Task: estimate the PET-OMat-S (machine-learned potential) result for CoNiRhSe4 (space group Cm).
Answer: cell volume V (14 atoms) 240.6 Å³

Task: estimate the DFT (PBEsol) result for WHfSi2 (space group Pmc21).
Answer: unit cell volume 122.3 Å³ and number of atoms in the cell 8

Task: estimate the DFT (r2SCAN) result for Ni6Zn5Al (space group P2/m).
Answer: unit cell volume (Z = 1) 139.1 Å³

Q: What does DFT (PBE) give for ScBP2 (space group Cm)?
A: The cell volume is 381.8 Å³ and the number of atoms in the cell is 24.

Task: estimate the DFT (r2SCAN) result for Ca2CuFeO3Se (space group P4/nmm).
Answer: volume of the unit cell (16 atoms) 225.6 Å³ and volume per atom 14.10 Å³

Q: What does DFT (LDA) give for InGaAl2AsPSb2 (space group P1)?
A: The unit cell volume is 205.5 Å³ and the number of formula units Z is 1.

Task: estimate the rMS-RPBEl result for chalcopyrite ZnSiP2 (space group I-42d).
Answer: cell volume 307.2 Å³, number of atoms in the cell 16 and volume per atom 19.20 Å³

Q: What does r2SCAN+rVV10 give for Ag2CuBr3 (space group P3m1)?
A: The volume of the unit cell is 158.9 Å³, the number of formula units Z is 1 and the volume per atom is 26.49 Å³.

Task: estimate the DFT (r2SCAN) result for CuSn4 (space group P4/mmm).
Answer: unit cell volume (Z = 1) 124.4 Å³

Q: What does revPBE give for hexagonal WC (space group P-6m2)?
A: The cell volume (Z = 1) is 21.26 Å³.

Task: estimate the r2SCAN+rVV10 result for MgInSe2 (space group I-4).
Answer: unit cell volume 480.5 Å³ and number of formula units Z 4

Q: What does r2SCAN+U give for NiVO(AsO4) (space group C2/c)?
A: The unit cell volume (Z = 4) is 373.8 Å³.

Q: What does WC give for Ga2Se2Te (space group I41md)?
A: The unit cell volume is 567.0 Å³ and the number of atoms in the cell is 20.

Q: What does DFT (r2SCAN) give for Ni6Ge2P (space group P-62m)?
A: The cell volume is 103.1 Å³, the number of formula units Z is 1 and the volume per atom is 11.46 Å³.

Q: What does DFT (r2SCAN) give for LiScTiO4 (space group Pmc21)?
A: The unit-cell volume is 149.9 Å³, the number of formula units Z is 2 and the volume per atom is 10.71 Å³.

Task: estimate the r2SCAN+rVV10 result for CsLuI3 (space group P63/mmc).
Answer: unit cell volume 407.3 Å³ and number of atoms in the cell 10

Task: estimate the DFT (r2SCAN) result for La4GeTe3 (space group Cmmm).
Answer: cell volume 538.6 Å³ and number of atoms in the cell 16

Q: What does MACE-MPA-0 (machine-learned potential) give for LuCoC (space group P42/mmc)?
A: The volume of the conventional unit cell is 84.91 Å³, the number of formula units Z is 2 and the volume per atom is 14.15 Å³.

Q: What does DFT (PBEsol) give for GaAlAsSb (space group Pmm2)?
A: The unit cell volume is 103.4 Å³ and the number of atoms in the cell is 4.

Task: estimate the PET-OMat-S (machine-learned potential) result for Sc2Ag3 (space group I4/mmm).
Answer: unit cell volume 196.0 Å³ and number of formula units Z 2

Task: estimate the r2SCAN+rVV10 result for CaPd3P16F48 (space group R3m).
Answer: volume of the unit cell (hexagonal axes) 3303 Å³, number of atoms in the cell 204 and volume per atom 16.19 Å³

Task: estimate the GFN1-xTB (tight binding) result for VTi3C2N2 (space group P4/mmm).
Answer: unit cell volume (Z = 1) 71.07 Å³

Q: What does r2SCAN+U give for Li3CrO3F (space group P2/m)?
A: The unit cell volume (8 atoms) is 64.16 Å³.

Q: What does optB88-vdW give for Sc3AlN4 (space group P21/m)?
A: The conventional cell volume is 171.4 Å³ and the number of formula units Z is 2.

Q: What does PET-OMat-S (machine-learned potential) give for CuAgSn6 (space group R-3)?
A: The unit-cell volume (hexagonal axes) is 611.9 Å³ and the number of formula units Z is 3.

Task: estimate the hybrid DFT (HSE06) result for In2Ga3P5 (space group R3m).
Answer: cell volume V (hexagonal axes) 674.4 Å³ and number of formula units Z 3

Q: What does GFN1-xTB (tight binding) give for B4NP2As (space group Pmm2)?
A: The unit cell volume (8 atoms) is 85.65 Å³ and the volume per atom is 10.71 Å³.

Q: What does DFT (PBEsol) give for Fe5B2 (space group C2/c)?
A: The cell volume is 258.6 Å³ and the number of formula units Z is 4.

Task: estimate the DFT (PBEsol) result for Y2Tl2SSe3 (space group P3m1).
Answer: unit cell volume (8 atoms) 216.4 Å³

Q: What does DFT (PBEsol) give for Mg2AgGaSe4 (space group I-42m)?
A: The cell volume (Z = 2) is 403.2 Å³.

Task: estimate the DFT (r2SCAN) result for LiAlO2 (space group Ia-3d).
Answer: volume of the conventional unit cell (96 atoms) 1174 Å³

Q: What does r2SCAN+rVV10 give for Na2ThBr6 (space group Pnnm)?
A: The unit cell volume (Z = 2) is 592.9 Å³ and the volume per atom is 32.94 Å³.